* Cs3OBr (#194): r²SCAN+rVV10 shifted to the HSE06 gap refractive index at 589 nm (E ⊥ c) 1.85, refractive index nc at 589 nm 1.87
* Ta2WMo6 (C2/m): r2SCAN imaginary part of the interband dielectric function at 0.5 eV 49, imaginary part of the interband dielectric function at 0.75 eV 31, imaginary part of the interband dielectric function at 1 eV 37, imaginary part of the interband dielectric function at 1.25 eV 35, imaginary part of the interband dielectric function at 1.5 eV 33, imaginary part of the interband dielectric function at 2 eV 28
* HgGa2Se2 (#166), valence-band holes: HSE06 with spin–orbit coupling maximum power factor per unit relaxation time (PF/τ) at 300 K 12 ×10¹⁰ W/(m K² s), maximum power factor per unit relaxation time (PF/τ) at 600 K 39 ×10¹⁰ W/(m K² s), maximum power factor per unit relaxation time (PF/τ) at 900 K 70 ×10¹⁰ W/(m K² s)
* Co7Ga3 (#12): r2SCAN elastic modulus c44 119 GPa, elastic modulus c55 95.7 GPa, elastic modulus c66 63.0 GPa, elastic modulus c15 16.9 GPa, elastic modulus c25 34.3 GPa, elastic modulus c35 -46.3 GPa
* Ag2CdSiSSe3 (#8), +1% biaxial strain parallel to (001): HSE12 volume 25.1 Å^3/atom
* Cu2CrS4 (I-42m): r²SCAN+rVV10 K/G 1.59, longitudinal wave velocity 4.12 km/s, vt 2.41 km/s, mean sound velocity vm 2.67 km/s, Debye characteristic temperature 297 K, minimum lattice thermal conductivity 0.69 W m-1 K-1
* LaMg5Zn2 (121) (#71): r2SCAN γ_surf 0.89 J/m^2
* Pd2CuGa (#225): r2SCAN formation energy -0.48 eV/atom
* Ag3VS4 (#31): r2SCAN elastic modulus c44 10.6 GPa, elastic modulus c55 10.6 GPa, elastic modulus c66 8.8 GPa
* SmHoY2N4 (P2/m): r2SCAN volume 14.9 Å^3/atom
* ZnBe2Se3 (#9), gadolinium atom occupying a zinc lattice site, under the most favorable growth conditions for the defect: r²SCAN with HSE06 band edges energy of formation for net charge +1 with the electron chemical potential at the VBM 0.48 eV, energy of formation for net charge 0 with the electron chemical potential at the VBM 3.29 eV, energy of formation for net charge -1 with the electron chemical potential at the VBM 6.36 eV, energy of formation for net charge -2 with the electron chemical potential at the VBM 10.20 eV, energy of formation for net charge -3 with the electron chemical potential at the VBM 13.96 eV
* SrCa2F6 (I4/mmm), at 300 K: r2SCAN phonon thermal conductivity (κph) 5.7 W m-1 K-1, lattice thermal conductivity κl in the absence of isotopic disorder 5.7 W m-1 K-1, lattice thermal conductivity at a grain size of 100 nm 4.4 W m-1 K-1, lattice thermal diffusivity αL 2.2 mm²/s, CV per unit volume 2.56 MJ/(m³ K), specific-heat-weighted anharmonic phonon linewidth in percent of frequency 3.0
* Y3CoAl3Sn2 (P-62m): r2SCAN bandgap calculated with spin–orbit coupling (SOC) 0.00 eV
* LiTlTiTe3 (#11): r²SCAN+rVV10 E_hull 49 meV/atom, cohesion energy 3.48 eV/atom, calculated density 6.34 g/cm^3, formation energy per atom including spin-orbit coupling -0.720 eV/atom
* MgFe2PdO6 (R3): r²SCAN+U and HSE06 maximum e33 over all directions 0.29 C/m², highest longitudinal piezoelectric charge constant d 2.2 pC/N, max. piezo charge constant d (shear mode) 3.3 pC/N, absolute value of the hydrostatic piezoelectric charge coefficient 0.2 pC/N, largest longitudinal piezoelectric voltage constant 15.1 mV m/N, highest electromechanical coupling constant K² (thickness mode) 0.2 %
* IrAlO4 (I41md), at 10 GPa: r²SCAN+rVV10 electronic density of states near the Fermi level (within about 0.4 eV) 0.283 states/eV per atom
* BaInAsO (#26): r²SCAN+rVV10 number of 4s electrons per arsenic atom in filled states 1.6, occupied As 4s band center relative to the valence band maximum -9.91 eV, number of 4p electrons per arsenic atom in filled states 4.2, occupied As 4p band center relative to the valence band maximum -1.61 eV, number of 2p electrons per oxygen atom in filled states 5.0, occupied O 2p band center relative to the valence band maximum -3.62 eV
* HfPt5P (#123): r2SCAN modulus of rigidity (G) 64.3 GPa, Young's modulus (Y) 177 GPa, Poisson's ratio 0.37, calculated density 17.8 g/cm^3, bulk modulus 234 GPa, A^U 0.49
* Fr2NpO2Br4 (#14): r²SCAN+rVV10 shifted to the HSE06 gap photon energy at which the direct absorption coefficient reaches 1 μm⁻¹ 3.12 eV, theoretical excess of the optical onset over the energy gap 0.36 eV, photon energy at which the direct absorption coefficient reaches 10 μm⁻¹ 3.18 eV, direct absorption coefficient at 589 nm 0.00 per μm, theoretical maximum power conversion efficiency of a 0.5 μm thick solar cell from direct absorption 2.9 %
* YAu3 (#59): r2SCAN ε1 at 633 nm -9.5, imaginary part of the relative permittivity at 633 nm 16
* NiRhBO5 (P-1): r²SCAN+U modulus of rigidity (G) 93.4 GPa, Young's modulus (Y) 237 GPa, Poisson's ratio 0.27, calculated density 5.56 g/cm^3, bulk modulus 165 GPa, A^U 0.55
* NaAg2SbBr8 (#10): r²SCAN+rVV10 net spin moment with SOC 0.70 μB per formula unit
* silicon carbide, boron hopping between interstitial positions, 4H, q = +3: CCSD(T) embedded in RPA+ (remark: this method missed its lab check) diffusion barrier in the (0 0 1) plane 1.47 eV
* AgSiF5 (#15): r2SCAN phonon contribution to the Helmholtz free energy (T = 50 K) 64 meV/atom, phonon contribution to the Helmholtz free energy (T = 100 K) 61 meV/atom, phonon contribution to the Helmholtz free energy (T = 200 K) 48 meV/atom, phonon contribution to the Helmholtz free energy (T = 298 K) 27 meV/atom, phonon contribution to the Helmholtz free energy (T = 600 K) -72 meV/atom, phonon contribution to the Helmholtz free energy (T = 1000 K) -259 meV/atom
* Ba5Ge2 (#15): r2SCAN ⟨q_Bader⟩(Ba) 0.94 e, ⟨q_Bader⟩(Ge) -2.20 e
* C10H9ClO2 (P-1): r²SCAN+rVV10 avg. Bader vol. (C) 9.9 Å3, avg. Bader vol. (H) 5.6 Å3, avg. Bader vol. (O) 16.3 Å3, avg. Bader vol. (Cl) 31.3 Å3
* CoPt2Cu (P4/mmm): PBEsol formation energy -0.12 eV/atom
* CaNi (P63/mmc): r²SCAN+rVV10 unscreened Drude plasma energy 3.72 eV, lowest of the three principal unscreened plasma energies 3.55 eV, ħω of the lowest plasmon 8.73 eV, −ε′/ε″ (633 nm) 0.09, absorptance averaged over the solar spectrum in the opaque limit 45 %, T_lum (film thickness 10 nm) 37 %
* Na2UW2O10 (P-1), electrons: r²SCAN with spin–orbit coupling (remark: The electrons are so heavy that they may hop rather than move in bands, which the calculation assumes) Seebeck coefficient α for a doping density of 1e+18/cm³ at 600 K -761 μV K⁻¹, Seebeck coefficient α for a doping density of 1e+19/cm³ at 600 K -562 μV K⁻¹, Seebeck coefficient α for a doping density of 1e+20/cm³ at 600 K -363 μV K⁻¹, Seebeck coefficient α for a doping density of 1e+21/cm³ at 600 K -155 μV K⁻¹
* Ca4Pt3 (R-3m): r2SCAN Drude plasma energy ħΩ_p 2.97 eV, vF,rms 4.78 ×10⁵ m/s, interconnect figure of merit ρλ 27.6 ×10⁻¹⁶ Ω m², minimum plasma frequency 2.85 eV, maximum Drude plasma frequency 3.02 eV, ρ × λ (best axis) 26.9 ×10⁻¹⁶ Ω m²
* TaNb5C6 (P-6): PET-OMAD-S (machine-learned potential) Voigt–Reuss–Hill shear modulus 116.3 GPa, Hill-averaged Young's modulus 304.1 GPa, highest Γ-point phonon frequency of the simulation cell 756.6 1/cm, polycrystalline Poisson's ratio ν (Hill average) 0.308, longitudinal wave speed cL in a polycrystal 7.102 km/s, polycrystalline transverse sound velocity 3.744 km/s
* Au3Ag2In (P-6m2): LDA formation energy 0.01 eV/atom